r2SCAN gives Y2Po3O9 (C2) a net moment of 0.00 μB/formula unit.